First-principles data

Calculations on Ti2IrPdCu2Al2 [P-4m2, No. 115] with DFT (r2SCAN) yield a number of 3d electrons per copper atom in filled states of 9.7, an E_F-referenced center of mass of the occupied Cu 3d partial DOS of -3.46 eV, a number of 3p electrons per aluminum atom in filled states of 2.7 and an E_F-referenced center of mass of the occupied Al 3p partial DOS of -3.55 eV. Calculations on the rubidium niobium bromide RbNb4Br11 [Pmma, No. 51] with r2SCAN+rVV10 yield a number of 4p electrons per rubidium atom in filled states of 6.0, a barycentre of the filled part of the Rb 4p band referenced to the valence band edge E_v of -11.70 eV, a number of 4d electrons per niobium atom in filled states of 4.0, a barycentre of the filled part of the Nb 4d band referenced to the valence band edge E_v of -2.81 eV, a number of 4p electrons per bromine atom in filled states of 5.3 and a barycentre of the filled part of the Br 4p band referenced to the valence band edge E_v of -4.22 eV. Calculations on KSrYWO6 [F-43m] with DFT (r2SCAN) yield a number of 3p electrons per potassium atom in filled states of 6.0, a barycentre of the filled part of the K 3p band referenced to the valence band edge E_v of -11.53 eV, a number of 4d electrons per yttrium atom in filled states of 1.3, a barycentre of the filled part of the Y 4d band referenced to the valence band edge E_v of -2.67 eV, a number of 5d electrons per tungsten atom in filled states of 3.0 and a barycentre of the filled part of the W 5d band referenced to the valence band edge E_v of -4.13 eV. With DFT (r2SCAN), we obtain for CsTe2O6 [Fd-3m] a number of 5p electrons per cesium atom in filled states of 6.0, an E_F-referenced center of mass of the occupied Cs 5p partial DOS of -8.36 eV, a number of 5s electrons per tellurium atom in filled states of 0.9, an E_F-referenced center of mass of the occupied Te 5s partial DOS of -10.89 eV, a number of 5p electrons per tellurium atom in filled states of 1.3 and an E_F-referenced center of mass of the occupied Te 5p partial DOS of -7.97 eV. With r2SCAN+U, we obtain for SrGdCoO4 [I4mm] a number of 2p electrons per oxygen atom in filled states of 5.1 and a barycentre of the filled part of the O 2p band referenced to the valence band edge E_v of -2.22 eV. With r2SCAN+U, we obtain for ZnMnTeO6 [P-31c, No. 163] a number of 3d electrons per zinc atom in filled states of 9.9, a barycentre of the filled part of the Zn 3d band referenced to the valence band edge E_v of -4.11 eV, a number of 3d electrons per manganese atom in filled states of 4.8, a barycentre of the filled part of the Mn 3d band referenced to the valence band edge E_v of -3.75 eV, a number of 5s electrons per tellurium atom in filled states of 0.7 and a barycentre of the filled part of the Te 5s band referenced to the valence band edge E_v of -9.49 eV. With DFT (r2SCAN), we obtain for the La-Ir-Ag compound La4IrAg2 [C2/m, No. 12] a number of 4d electrons per silver atom in filled states of 9.7 and an E_F-referenced center of mass of the occupied Ag 4d partial DOS of -5.26 eV. Calculations on the strontium nickel zinc germanide Sr2NiZn3Ge4 [P-4m2, No. 115] with DFT (r2SCAN) yield a number of 3d electrons per nickel atom in filled states of 9.0, an E_F-referenced center of mass of the occupied Ni 3d partial DOS of -1.54 eV, a number of 3d electrons per zinc atom in filled states of 9.9, an E_F-referenced center of mass of the occupied Zn 3d partial DOS of -7.71 eV, a number of 4s electrons per germanium atom in filled states of 1.7 and an E_F-referenced center of mass of the occupied Ge 4s partial DOS of -8.54 eV. Calculations on the strontium calcium iridium oxide Sr7CaIr2O12 [R32, No. 155] with DFT (r2SCAN) yield a number of 5d electrons per iridium atom in filled states of 6.8, a barycentre of the filled part of the Ir 5d band referenced to the valence band edge E_v of -3.57 eV, a number of 2p electrons per oxygen atom in filled states of 5.2 and a barycentre of the filled part of the O 2p band referenced to the valence band edge E_v of -3.34 eV. Calculations on the lithium gold fluoride LiAuF5 [P-1, No. 2] with DFT (r2SCAN) yield a number of 5d electrons per gold atom in filled states of 8.3, a barycentre of the filled part of the Au 5d band referenced to the valence band edge E_v of -4.24 eV, a number of 2p electrons per fluorine atom in filled states of 5.5 and a barycentre of the filled part of the F 2p band referenced to the valence band edge E_v of -3.01 eV. With DFT (r2SCAN), we obtain for In2O(TeO3)2 [C2/c] a number of 5s electrons per indium atom in filled states of 0.5, a barycentre of the filled part of the In 5s band referenced to the valence band edge E_v of -5.49 eV, a number of 5p electrons per indium atom in filled states of 0.7, a barycentre of the filled part of the In 5p band referenced to the valence band edge E_v of -3.85 eV, a number of 5s electrons per tellurium atom in filled states of 1.4 and a barycentre of the filled part of the Te 5s band referenced to the valence band edge E_v of -8.39 eV. With r2SCAN+U, we obtain for CsMnGa2(PO4)3·2H2O [C2/c] a number of 5p electrons per cesium atom in filled states of 6.0, a barycentre of the filled part of the Cs 5p band referenced to the valence band edge E_v of -6.71 eV, a number of 3d electrons per manganese atom in filled states of 5.2, a barycentre of the filled part of the Mn 3d band referenced to the valence band edge E_v of -1.73 eV, a number of 4s electrons per gallium atom in filled states of 0.5 and a barycentre of the filled part of the Ga 4s band referenced to the valence band edge E_v of -8.65 eV. Calculations on BiMg2O2(PO4) [Cmcm, No. 63] with DFT (r2SCAN) yield a number of 6s electrons per bismuth atom in filled states of 1.7, a barycentre of the filled part of the Bi 6s band referenced to the valence band edge E_v of -7.75 eV, a number of 6p electrons per bismuth atom in filled states of 1.4, a barycentre of the filled part of the Bi 6p band referenced to the valence band edge E_v of -2.80 eV, a number of 3p electrons per phosphorus atom in filled states of 1.0 and a barycentre of the filled part of the P 3p band referenced to the valence band edge E_v of -5.06 eV. Calculations on TiMo3 [Immm] with DFT (r2SCAN) yield a number of 3d electrons per titanium atom in filled states of 2.8, an E_F-referenced center of mass of the occupied Ti 3d partial DOS of -1.72 eV, a number of 4d electrons per molybdenum atom in filled states of 5.3 and an E_F-referenced center of mass of the occupied Mo 4d partial DOS of -2.33 eV. With DFT (r2SCAN), we obtain for the Ba-In-Sn compound Ba3In4Sn4 [Immm, No. 71] a number of 5s electrons per tin atom in filled states of 1.5, an E_F-referenced center of mass of the occupied Sn 5s partial DOS of -7.11 eV, a number of 5p electrons per tin atom in filled states of 3.1 and an E_F-referenced center of mass of the occupied Sn 5p partial DOS of -2.32 eV. Calculations on strontium hexaferrite (SrFe12O19) [P63/mmc, No. 194] with r2SCAN+U yield a number of 3d electrons per iron atom in filled states of 5.7, a barycentre of the filled part of the Fe 3d band referenced to the valence band edge E_v of -5.82 eV, a number of 2p electrons per oxygen atom in filled states of 5.2 and a barycentre of the filled part of the O 2p band referenced to the valence band edge E_v of -3.22 eV. Calculations on the V-Co-Ni-Pt compound VCoNiPt [Pmmm, No. 47] with DFT (r2SCAN) yield a number of 5d electrons per platinum atom in filled states of 8.9 and an E_F-referenced center of mass of the occupied Pt 5d partial DOS of -4.64 eV. With DFT (r2SCAN), we obtain for the V-Mo-Al compound V2Mo2Al [C2/m, No. 12] a number of 3d electrons per vanadium atom in filled states of 3.9, an E_F-referenced center of mass of the occupied V 3d partial DOS of -1.47 eV, a number of 4d electrons per molybdenum atom in filled states of 5.3, an E_F-referenced center of mass of the occupied Mo 4d partial DOS of -2.59 eV, a number of 3p electrons per aluminum atom in filled states of 2.5 and an E_F-referenced center of mass of the occupied Al 3p partial DOS of -3.19 eV. With DFT (r2SCAN), we obtain for NiCu5Al2 [Pbam] a number of 3d electrons per nickel atom in filled states of 9.0, an E_F-referenced center of mass of the occupied Ni 3d partial DOS of -1.94 eV, a number of 3d electrons per copper atom in filled states of 9.7, an E_F-referenced center of mass of the occupied Cu 3d partial DOS of -3.56 eV, a number of 3p electrons per aluminum atom in filled states of 2.6 and an E_F-referenced center of mass of the occupied Al 3p partial DOS of -4.27 eV. With DFT (r2SCAN), we obtain for Sr2IrPdIn4 [Amm2] a number of 5d electrons per iridium atom in filled states of 8.3, an E_F-referenced center of mass of the occupied Ir 5d partial DOS of -2.10 eV, a number of 4d electrons per palladium atom in filled states of 9.4, an E_F-referenced center of mass of the occupied Pd 4d partial DOS of -3.18 eV, a number of 5s electrons per indium atom in filled states of 1.3 and an E_F-referenced center of mass of the occupied In 5s partial DOS of -5.65 eV. With DFT (r2SCAN), we obtain for the Ir-Zn-Bi compound IrZnBi [I4/mmm, No. 139] a number of 5d electrons per iridium atom in filled states of 8.4, an E_F-referenced center of mass of the occupied Ir 5d partial DOS of -2.62 eV, a number of 3d electrons per zinc atom in filled states of 10, an E_F-referenced center of mass of the occupied Zn 3d partial DOS of -7.57 eV, a number of 6s electrons per bismuth atom in filled states of 1.9 and an E_F-referenced center of mass of the occupied Bi 6s partial DOS of -11.19 eV. With DFT (r2SCAN), we obtain for CmZr2F12 [C2/m, No. 12] an occupation number n_6d per Cm atom of 1.0, a band center ε_6d − E_F of occupied Cm states of -3.11 eV, an occupation number n_5f per Cm atom of 6.6, a band center ε_5f − E_F of occupied Cm states of -1.06 eV, a number of 4d electrons per zirconium atom in filled states of 1.4 and an E_F-referenced center of mass of the occupied Zr 4d partial DOS of -3.29 eV. Calculations on the Mg-Pt-Cu compound Mg4Pt5Cu [P4/mmm, No. 123] with DFT (r2SCAN) yield a number of 5d electrons per platinum atom in filled states of 9.4, an E_F-referenced center of mass of the occupied Pt 5d partial DOS of -3.17 eV, a number of 3d electrons per copper atom in filled states of 9.7 and an E_F-referenced center of mass of the occupied Cu 3d partial DOS of -2.24 eV. With DFT (r2SCAN), we obtain for La3Y2NbN6 [C2/m] a number of 5d electrons per lanthanum atom in filled states of 1.6, an E_F-referenced center of mass of the occupied La 5d partial DOS of -3.05 eV, a number of 4f electrons per lanthanum atom in filled states of 0.2, an E_F-referenced center of mass of the occupied La 4f partial DOS of -2.59 eV, a number of 4d electrons per yttrium atom in filled states of 1.4 and an E_F-referenced center of mass of the occupied Y 4d partial DOS of -3.24 eV.